DFT results

## O1 Sb1 Y1 Zn1 (No. 129)
r2SCAN results
NN Y–O separation: 2.28 Å
NN Zn–Sb separation: 2.70 Å

## Hg3 Se2 Te1 (No. 9)
r2SCAN+rVV10 results
NN Hg–Se separation: 2.65 Å
NN Hg–Te separation: 2.80 Å

## ordered CaCuSb₀.₅As₀.₅ (No. 187)
r2SCAN results
NN Cu–As separation: 2.49 Å
NN Cu–Sb separation: 2.49 Å
NN Ca–As separation: 3.15 Å

## Ta4C2PS (P-6m2)
r2SCAN results
NN Ta–C separation: 2.18 Å
NN Ta–P separation: 2.57 Å
NN Ta–S separation: 2.62 Å